Computed values

r2SCAN meta-GGA run on orthorhombic NbVP (space group Pnma, no. 62) finished: resistivity at 300 K of a square wire 8 nm wide in r2SCAN, with any correction for spin-orbit coupling = 39.5 μΩ cm, Drude lifetime of the electrons at 300 K in r2SCAN, with any correction for spin-orbit coupling = 7.4 fs, phonon-limited resistivity at 77 K by Ziman's formula in r2SCAN, with any correction for spin-orbit coupling = 4.35 μΩ cm, plasma energy in r2SCAN, with any correction for spin-orbit coupling = 4.19 eV, rise of the phonon-limited resistivity with temperature at 300 K in r2SCAN, with any correction for spin-orbit coupling = 0.387 % per K, ratio of the highest to the lowest resistivity by direction in r2SCAN, with any correction for spin-orbit coupling = 1.48
r²SCAN+rVV10 run on monoclinic Hg2BrF3 (space group C2/m, no. 12) finished: electron mass within layers = 0.31 m_e, electron density of states mass = 0.33 m_e, effective density of conduction states at 300 K = 4.7e+18 per cm³, distance to the next conduction band = 2.57 eV, hole mass = 4.1 m_e, hole mass within layers = 4.0 m_e
the study of adsorption in HSE06 (starting from r²SCAN's structures) run on trigonal Ca6Sc2O9 (space group P-3m1, no. 164), (0001) surface plane finished: adsorption energy of F by HSE06 = 2.27 eV
r²SCAN+rVV10 run on ML HfSe2 on a Cu (100) electrode finished: unrelaxed work of separation = 0.946 J/m², spacing = 2.326 Å, work function of the contact = 4.659 eV